{"formula": "orthorhombic SrIrIn3", "sg": "Imma, No. 74", "xc": "DFT-r2SCAN", "average interband ε₂ between 800 and 2500 nm": 22}
{"formula": "tetragonal Sc2CoCu2", "sg": "I4/mmm, No. 139", "xc": "DFT-r2SCAN", "average interband ε₂ between 800 and 2500 nm": 25}
{"formula": "MgAu5", "sg": "P-62m", "xc": "DFT-r2SCAN", "average interband ε₂ between 800 and 2500 nm": 34}
{"formula": "rhombohedral Ti2RhC", "sg": "R-3m, No. 166", "xc": "DFT-r2SCAN", "average interband ε₂ between 800 and 2500 nm": 36}
{"formula": "YCoSi2", "sg": "Cmcm", "xc": "DFT-r2SCAN", "average interband ε₂ between 800 and 2500 nm": 24}
{"formula": "orthorhombic Pd3PtSn", "sg": "Pnma, No. 62", "xc": "DFT-r2SCAN", "average interband ε₂ between 800 and 2500 nm": 57}
{"formula": "Sr2AgGeSi2", "sg": "Fmmm", "xc": "DFT-r2SCAN", "average interband ε₂ between 800 and 2500 nm": 12}
{"formula": "tetragonal LaHfTaIr2", "sg": "I-4m2, No. 119", "xc": "DFT-r2SCAN", "average interband ε₂ between 800 and 2500 nm": 25}
{"formula": "tetragonal VCo5Ga2", "sg": "I4/mmm, No. 139", "xc": "DFT-r2SCAN", "average interband ε₂ between 800 and 2500 nm": 34}
{"formula": "tetragonal LaMg2GaGe", "sg": "I4mm, No. 107", "xc": "DFT-r2SCAN", "average interband ε₂ between 800 and 2500 nm": 29}
{"formula": "monoclinic Ba2GaSn3", "sg": "Cm, No. 8", "xc": "DFT-r2SCAN", "average interband ε₂ between 800 and 2500 nm": 10}
{"formula": "orthorhombic Mg3Zn4Ga4", "sg": "Immm, No. 71", "xc": "DFT-r2SCAN", "average interband ε₂ between 800 and 2500 nm": 29}